Calculated properties

CuPd(110)/MgCO3(10−14)
functional: r2SCAN+rVV10
remark: this method failed a lab check: a work of adhesion's change between two substrates
separation work: 0.60 J m⁻²
adhesion energy Wad (capped at twice the metal's surface energy): 0.60 J m⁻²
Young–Dupré contact angle: 134 degrees

HfMo2(111) grown on WN(0001)
functional: r2SCAN+rVV10
ideal work of separation (W_sep): 6.29 J m⁻²
minimum distance across the interface d_min: 2.58 Å
contact potential difference: -0.291 eV

RbLuS2(0001) grown on CeO2(111)
functional: r2SCAN+rVV10
ideal work of separation (W_sep): 0.451 J m⁻²
minimum distance across the interface d_min: 3.23 Å
interfacial dipole energy: -3.21 eV

Im-3m Cr(100) on P63/m Si3N4(10-10)
functional: r2SCAN+rVV10
remark: this method failed a lab check: work of separation
ideal work of separation (W_sep): 2.88 J m⁻²